P-3m1 Pr2O2Se(0001) on R3m MoS2(0001) / r²SCAN+rVV10 with HSE06 band edges (remark: 4f levels left out) / valence offset (film less substrate): 0.67 eV / conduction offset (film less substrate): 2.26 eV
CsRbSn2O3 (space group R-3m), at 3 GPa / r2SCAN / lowest optical phonon at the zone centre (negative if imaginary): 67.14 cm⁻¹